Calculated properties

formula; symmetry; functional; result
Sr2Ga3Al; P-6m2; r2SCAN; "quadrupole coupling size (Al) 6.49 MHz; highest NQR line (Al) 1.95 MHz"
AlGaCa; P4/nmm, tetragonal; r2SCAN; "quadrupole coupling size (Ga) 0.863 MHz; highest NQR line (Ga) 0.431 MHz; field gradient Vzz (Al) -1.38 ×10²¹ V/m²; field gradient's asymmetry (Al) 0.00; quadrupole coupling size (Al) 4.88 MHz; highest NQR line (Al) 1.46 MHz"
Sr₂OCN₂; R3̄m, rhombohedral; r2SCAN; "quadrupole coupling size (N) 0.775 MHz; highest NQR line (N) 0.581 MHz"
La2Ni2Pt5In; P4/mbm; r2SCAN; "quadrupole coupling size (Ni) 13.9 MHz; highest NQR line (Ni) 7.80 MHz; field gradient Vzz (In) -3.19 ×10²¹ V/m²; field gradient's asymmetry (In) 0.00; quadrupole coupling size (In) 59.6 MHz; highest NQR line (In) 9.94 MHz"